[MACE-MPA-0 (machine-learned potential)] BaScCoO6 [P312]: elastic constant C44 = 30.78 GPa, Poisson's ratio (Hill average) = 0.400, longitudinal speed of sound in a polycrystal = 5.255 km/s, transverse speed of sound in a polycrystal = 2.146 km/s, elastic Debye temperature = 295.4 K
[DFT-r2SCAN] K3Zr8O8N4 [P-3m1]: density = 5.29 g/cm³, energy above competing phases = 63 meV/atom, cohesive energy = 6.48 eV/atom, states at Fermi level = 0.23 per eV per atom
[DFT-r2SCAN] Au5Zn3 [Cmmm]: mean interband ε2 from 800 to 2500 nm = 32
[DFT-HSE06] Na2LaPrS4 [P2/m] (remark: 4f levels left out): theoretical least direct gap = 3.18 eV
[r²SCAN+U] Mg7NiO8 [P4/mmm], at 300 K: median free path (heat carriers) = 190 nm, median speed (heat carriers) = 5.8 km/s, median lifetime (heat carriers) = 36 ps
[r²SCAN+rVV10] Na2SrI4 [Cmmm]: volume = 38 Å³ per atom
[r²SCAN shifted to the HSE06 gap] Ba2B4Se13 [P2_1/c]: theoretical onset above band gap = 0.23 eV, onset of direct absorption at 10 per μm = 3.01 eV, direct absorption at 589 nm = 0.00 per μm, efficiency of an ideal solar cell 0.5 μm thick by direct absorption = 11.6 %
[DFT-r2SCAN] LaPdPtIn [R3m]: absorption of a small sphere in water (400 to 700 nm) = 21 μm²/μm³, absorption of a small sphere in water (700 to 1350 nm) = 6.3 μm²/μm³
[DFT-r2SCAN] Mg5Pt2 [Ibam]: elastic constant (C44) = 20.8 GPa, elastic constant (C55) = 19.5 GPa, elastic constant (C66) = 47.3 GPa
[r²SCAN+rVV10] Tl2ScGaCl6 [R-3]: mean Bader charge (Tl) = 0.78 e, mean Bader charge (Sc) = 2.00 e, mean Bader charge (Ga) = 0.77 e, mean Bader charge (Cl) = -0.72 e
[r²SCAN+D3(BJ)+SOC] Ir7Rh2 (11-20) surface [P-31m], 9.4 Å film (remark: doubtful: it includes the strain energy of another functional's geometry): surface energy = 3.4 J/m²
[DFT-PBEsol] Co3Mn2Al2Ni [P-4m2]: density of states within about 0.2 eV of the Fermi level = 0.439 states/eV per atom, spin polarisation near the Fermi level = 57.94 %, largest spin moment on one atom = 2.852 μB, magnetocrystalline anisotropy (positive for an easy axis) = 0.005 meV/atom, magnetocrystalline anisotropy per volume (positive for an easy axis) = 0.069 MJ/m³, orbital moment of the most magnetic element = 0.013 μB
[DFT-r2SCAN] HfRhSi2 [Pmn21]: volume = 15 Å³ per atom
[HSE06+D3(BJ)] WRe2S5Te [P3m1], on the lattice of WTa2S5Te: density of states within about 0.2 eV of the Fermi level = 0.416 states/eV per atom
[DFT-HSE06] RbCoPuCl6 [C2]: theoretical least direct gap = 3.51 eV
[r²SCAN+rVV10] AuInTe2 [I-42m]: elastic constant (C11) = 36.5 GPa, elastic constant (C12) = 32.2 GPa, elastic constant (C13) = 10.8 GPa, elastic constant (C33) = 33.6 GPa, elastic constant (C44) = 4.9 GPa, elastic constant (C66) = 35.9 GPa
[SevenNet-0 (machine-learned potential)] DyTl3 [Pm-3m], Cd-on-Tl substitution, 1 in 24: substitution energy = -0.1 eV
[r²SCAN+rVV10] D0a Cu3Al(001)/rhombohedral ZnGeO3(0001) (remark: this method failed a lab check: work of separation): work of separation = 1.71 J/m²
[DFT-HSE06] BaZn(BO3)F [P-6], Zn vacancy: transition level above valence band (-1/-2) = 1.71 eV, transition level below conduction band (-1/-2) = 3.76 eV
[r²SCAN+rVV10] La2SeS [P4/mmm]: unscreened plasma energy of free electrons = 5.63 eV, lowest plasmon = 11.66 eV, plasmonic quality −ε1/ε2 at 633 nm = 1.1, sunlight absorbed by an opaque piece = 40 %, daylight through a 10 nm film = 74 %, width of hyperbolic range = 0.00 eV
[r²SCAN+rVV10] hexagonal Mo2GaC(10-10)/anti-K2NiF4-type Ca4P2O(001): shortest distance across = 2.47 Å, interface dipole = 1.41 eV
[DFT-r2SCAN] Ca3MgO4 [Pmmm]: energy above hull = 85 meV/atom, cohesive energy = 5.49 eV/atom, density = 3.40 g/cm³
[r²SCAN+U] MgFe3O(PO4)3 [P21/m]: volume = 12 Å³ per atom
[DFT-r2SCAN] Y4GePSe2 [P2/m]: states at the Fermi level = 0.22 per eV per atom
[DFT-r2SCAN] RbMn4O8 [P2_1/m]: shear modulus = 58 GPa, Young's modulus = 151 GPa
[DFT-r2SCAN] SrCuAs [P6_3/mmc], (As_Cu + Cu_As) defect complex, charge: 0: energy to exchange two nearby atoms = 2.87 eV
[PBEsol against the same mixture relaxed again] Li3Y13O10N6 [P4/mmm], compare: mixture: energy in PBEsol above the mixture of its competing phases = 34 meV per atom
[SevenNet-l3i5 (machine-learned potential)] Zn4InPbSi2As8 [Amm2]: volume = 25 Å³ per atom
[optPBE-vdW] Ti2VMoN2 [Imm2]: volume = 12 Å³ per atom
[DFT (LDA)] Ti2AlSn [P4/mmm], neutral native Al interstitial, 32-atom cell, from the pure elements (remark: doubtful: it includes the strain energy of another functional's geometry): defect formation energy = 2.1 eV
[DFT-r2SCAN] CaIn2Sn2 [Cmcm]: width of hyperbolic range = 0.00 eV, mean interband ε2 from 800 to 2500 nm = 77
[DFT-HSE06] Al3(As4O6)(AsO4)3 [P-43n]: theoretical least direct gap = 5.27 eV, theoretical band gap with spin-orbit coupling = 5.21 eV